r2SCAN meta-GGA run on NbRhPt4 (Cmmm, orthorhombic), (0 0 1) surface plane, RhPt2 termination above NbPt2 and, on the other side, NbPt2 termination above RhPt2 finished: avg. surface energy γ_s = 2.29 J/m², mean direction-averaged surface stress (tensile positive) = 2.9 N/m
r2SCAN meta-GGA run on Ba2TiIrO6 (Fm-3m, cubic), (1 0 0) surface plane, TiIrO4 termination above Ba2O2 and, on the other side, Ba2O2 termination above TiIrO4 finished: avg. surface energy γ_s = 1.26 J/m², mean direction-averaged surface stress (tensile positive) = 2.7 N/m